Simulation summary

With PBEsol, we obtain for Cd2HgZn3S6 (space group P3m1) (+1% (10-10) biaxial strain) a wavenumber of the lowest-lying optical phonon at the Brillouin zone centre (negative if imaginary) of 24.39 cm-1.
Calculations on ZnP2 (space group I4122) with PBEsol yield a wavenumber of the lowest-lying optical phonon at the Brillouin zone centre (negative if imaginary) of 93.74 cm-1.
With WC, we obtain for Cu2Sn (space group Fm-3m) a wavenumber of the lowest-lying optical phonon at the Brillouin zone centre (negative if imaginary) of 129.8 cm-1.
With PBEsol, we obtain for wolframite InTaO4 (space group P2/c) a wavenumber of the lowest-lying optical phonon at the Brillouin zone centre (negative if imaginary) of 105.1 cm-1, a κ_l,avg (300 K) of 11.59 W/(m·K) and an average lattice thermal conductivity of the isotopically pure crystal at 300 K of 11.59 W/(m·K).
With r2SCAN, we obtain for Ba3CaTa2O9 (space group P-3m1) (shear strain of +1.5% between the [1-100] and [11-20] directions) a wavenumber of the lowest-lying optical phonon at the Brillouin zone centre (negative if imaginary) of 65.87 cm-1, a one-third of the trace of the high-frequency dielectric tensor of 4.209 and an orientationally averaged refractive index in the long-wavelength limit of 2.052.
With r2SCAN, we obtain for YScAl4 (space group F-43m) a wavenumber of the lowest-lying optical phonon at the Brillouin zone centre (negative if imaginary) of 186.1 cm-1.
Calculations on AgGaTe2 (space group I-42d) (+3.6% shear strain between [100] and [001]) with PET-OMAD-S+D3(BJ) (machine-learned potential) yield a wavenumber of the lowest-lying optical phonon at the Brillouin zone centre (negative if imaginary) of 23.39 cm-1.
Calculations on Pt3Al (space group Pm-3m) (+0.8% (110) biaxial strain) with HISS+SOC yield a wavenumber of the lowest-lying optical phonon at the Brillouin zone centre (negative if imaginary) of 111.2 cm-1.
With r2SCAN, we obtain for TiPtNiZn (space group I-4m2) (-0.75% [100] uniaxial strain) a wavenumber of the lowest-lying optical phonon at the Brillouin zone centre (negative if imaginary) of 138.8 cm-1.
With PBEsol, we obtain for Sr2C3 (space group Pnnm) a wavenumber of the lowest-lying optical phonon at the Brillouin zone centre (negative if imaginary) of 37.21 cm-1, a one-third of the trace of the high-frequency dielectric tensor of 6.299 and an orientationally averaged refractive index in the long-wavelength limit of 2.510.
Calculations on HfTa (space group Pm-3m) (-2.25% (001) biaxial strain) with PBEsol yield a wavenumber of the lowest-lying optical phonon at the Brillouin zone centre (negative if imaginary) of 140.7 cm-1.
Calculations on In3Ga3S3Te2Se (space group P31m) with r²SCAN+D3(BJ) yield a wavenumber of the lowest-lying optical phonon at the Brillouin zone centre (negative if imaginary) of 48.55 cm-1.
Calculations on CaCd2ZnSe4 (space group R3m) with r2SCAN yield a wavenumber of the lowest-lying optical phonon at the Brillouin zone centre (negative if imaginary) of 18.22 cm-1, a one-third of the trace of the high-frequency dielectric tensor of 5.722 and an orientationally averaged refractive index in the long-wavelength limit of 2.392.
With r²SCAN+D3(BJ), we obtain for HfTi2S6 (space group R-3) (same cell size and shape as HfZr2S6) (remark: doubtful: the cells may differ in a second way, such as a distortion that only some of them made, so their differences needn't come from the stated change) a wavenumber of the lowest-lying optical phonon at the Brillouin zone centre (negative if imaginary) of 68.37 cm-1.
Calculations on RhZnAl4 (space group I41/amd) with PBEsol yield a wavenumber of the lowest-lying optical phonon at the Brillouin zone centre (negative if imaginary) of 119.1 cm-1, a basal-plane ρ_e-ph at 300 K of 10.14 μΩ·cm, a c-axis electron-phonon resistivity at 300 K of 10.04 μΩ·cm, an EPC constant λ of 0.387 and an electron mean free path at 300 K of 10.98 nm.
Calculations on Na2CaSiSe4 (space group I-42m) with MACE-MPA-0 (machine-learned potential) yield a wavenumber of the lowest-lying optical phonon at the Brillouin zone centre (negative if imaginary) of 53.74 cm-1.
Calculations on NiPtSn2 (space group P-3m1) (same cell size and shape as NiPtBi2) with PBEsol yield a wavenumber of the lowest-lying optical phonon at the Brillouin zone centre (negative if imaginary) of 82.65 cm-1.
With HSE06, we obtain for Sb4BNAs4 (space group I-4) a wavenumber of the lowest-lying optical phonon at the Brillouin zone centre (negative if imaginary) of 74.91 cm-1.
Calculations on PtAu5 (space group Cmmm) (-1.2% biaxial strain in the (100) plane) with EAM (force field) yield a wavenumber of the lowest-lying optical phonon at the Brillouin zone centre (negative if imaginary) of 70.48 cm-1.
With rVV10, we obtain for H (space group Pa-3) (at p = 3 GPa) (remark: doubtful: two programs disagree under rVV10) a wavenumber of the lowest-lying optical phonon at the Brillouin zone centre (negative if imaginary) of 130.3 cm-1.
With r2SCAN, we obtain for Ba2Sr2Ti2Te7Se (space group P1) (at p = 4 GPa) (remark: doubtful: it relaxed to a cell whose proportions differ from the given one's by over 8%) a wavenumber of the lowest-lying optical phonon at the Brillouin zone centre (negative if imaginary) of 32.23 cm-1.
Calculations on Cd2Zn3Te5 (space group I-4m2) (shear strain of +3.6% between the [100] and [001] directions) with bond-order (force field) yield a wavenumber of the lowest-lying optical phonon at the Brillouin zone centre (negative if imaginary) of 43.83 cm-1.
With PET-OMat-S (machine-learned potential), we obtain for NbPt6Ga (space group P4/mmm) a wavenumber of the lowest-lying optical phonon at the Brillouin zone centre (negative if imaginary) of 73.66 cm-1.
Calculations on CuSiAsSe (space group R3m) with r2SCAN yield a wavenumber of the lowest-lying optical phonon at the Brillouin zone centre (negative if imaginary) of 64.28 cm-1.
With PBEsol, we obtain for CdPbC4N4S4 (space group C2) a wavenumber of the lowest-lying optical phonon at the Brillouin zone centre (negative if imaginary) of 41.35 cm-1, a one-third of the trace of the high-frequency dielectric tensor of 4.218 and an orientationally averaged refractive index in the long-wavelength limit of 2.054.
Calculations on Zr4C3P (space group R-3m) with PBEsol yield a wavenumber of the lowest-lying optical phonon at the Brillouin zone centre (negative if imaginary) of 121.6 cm-1.
Calculations on Co3RuGeSi3 (space group R3) with r2SCAN yield a wavenumber of the lowest-lying optical phonon at the Brillouin zone centre (negative if imaginary) of 122.1 cm-1.
Calculations on wurtzite-stannite Cu2CdSiSe4 (+2% [010] uniaxial strain) with r2SCAN yield a wavenumber of the lowest-lying optical phonon at the Brillouin zone centre (negative if imaginary) of 41.54 cm-1.
With r2SCAN, we obtain for Pb2CdS3 (space group Immm) (+4.5% biaxial strain in the (001) plane, other dimensions held) a wavenumber of the lowest-lying optical phonon at the Brillouin zone centre (negative if imaginary) of -92.67 cm-1, a one-third of the trace of the high-frequency dielectric tensor of 10.96 and an orientationally averaged refractive index in the long-wavelength limit of 3.311.
Calculations on SrBeSbH (space group P3m1) (-3% [0001] uniaxial strain) with PBEsol yield a wavenumber of the lowest-lying optical phonon at the Brillouin zone centre (negative if imaginary) of 132.4 cm-1.
Calculations on Y2Ge2O7 (space group C2/m) (-1% (001) biaxial strain) with PBEsol+SOC yield a wavenumber of the lowest-lying optical phonon at the Brillouin zone centre (negative if imaginary) of -25.41 cm-1.
With r2SCAN, we obtain for AlGaSb2O8 (space group P2) (+1% (001) biaxial strain) a wavenumber of the lowest-lying optical phonon at the Brillouin zone centre (negative if imaginary) of 174.5 cm-1, a one-third of the trace of the high-frequency dielectric tensor of 3.979 and an orientationally averaged refractive index in the long-wavelength limit of 1.995.